Computed values

[DFT-PBE] Co2Pt6Zn4Si3 in Cmcm (remark: another spin order may be lower): total magnetization per formula unit = 3.0 μB
[HSE12s] SmSnO in P4/nmm (remark: another spin order may be lower): total magnetization per formula unit = 5.03 μB
[DFT-r2SCAN] Gd2IrO5 in Pnma: total magnetization per formula unit = 0.00 μB
[DFT-r2SCAN] Hf6FeIn2 in P-62m: total magnetization per formula unit = 0.00 μB
[PW91] Co4HfAl3 in Im-3m (remark: another spin order may be lower): total magnetization per formula unit = 0.84 μB
[DFT-PBE] Li6CuSi2 in P3m1: total magnetization per formula unit = 0.00 μB
[DFT-PBEsol] CaAg2 in Imma: total magnetization per formula unit = 0.00 μB
[DFT (LDA)] SrCaZnF6 in Cmc21: total magnetization per formula unit = 0.00 μB
[HSE06+D3] Zn2SnSiAs4 in I-42m: total magnetization per formula unit = 0.00 μB
[DFT-r2SCAN] La3O4(NO3) in P-1: total magnetization per formula unit = 0.00 μB
[r²SCAN+rVV10] CuNiS2 in Cmc21: total magnetization per formula unit = 0.00 μB
[DFT (LDA)] CoCuCrS4 in P222 (remark: another spin order may be lower): total magnetization per formula unit = 1.24 μB
[DFT-PBEsol] MgNiC2O6 in R-3: total magnetization per formula unit = 2.0 μB
[PBEsol+SOC] FrVTe2 in C2/c: total magnetization per formula unit = 2.01 μB
[DFT-HSE06] NaInSnO4 in P21/c: total magnetization per formula unit = 0.00 μB
[DFT-r2SCAN] ZnS in Pmn21: total magnetization per formula unit = 0.00 μB
[DFT-r2SCAN] NaRhGe in I4/mmm: total magnetization per formula unit = 0.00 μB
[DFT-PBEsol] FePt2Zn in P4/mmm: total magnetization per formula unit = 3.42 μB
[DFT-r2SCAN] Li4Mg5Ta2O12 in C2: total magnetization per formula unit = 0.00 μB
[PBEsol+SOC] FeRh7 in I4/mmm (remark: another spin order may be lower): total magnetization per formula unit = 2.82 μB
[PBE0] LiBF4 in P1: total magnetization per formula unit = 0.00 μB
[r²SCAN+rVV10] NdSbSe in Pnma (remark: 4f moments left out): total magnetization per formula unit = 0.00 μB
[DFT-r2SCAN] RbSc3Ti3N7 in R3m: total magnetization per formula unit = 0.00 μB
[TASK] NiCl2 in P63mc (remark: other calculations of this phase find no net moment): total magnetization per formula unit = 2.00 μB
[DFT-r2SCAN] PdNi2Ga in P4/mmm: total magnetization per formula unit = 0.91 μB
[DFT-r2SCAN] WMo2Si6 in C222: total magnetization per formula unit = 0.00 μB
[DFT-PBE] NaNdTe2 in R-3m (remark: 4f moments left out): total magnetization per formula unit = 0.00 μB
[DFT-r2SCAN] Ca6Mg16Zn7 in Fm-3m: total magnetization per formula unit = 0.00 μB
[r²SCAN+rVV10] Ba7Bi3O2 in I4/mmm: total magnetization per formula unit = 0.00 μB
[DFT-r2SCAN] TiCo4Al3 in I4/mmm: total magnetization per formula unit = 0.00 μB
[r²SCAN+rVV10] CaHF in P42/mmc: total magnetization per formula unit = 0.00 μB
[DFT-r2SCAN] Rh2CoGa in P4/mmm: total magnetization per formula unit = 3.14 μB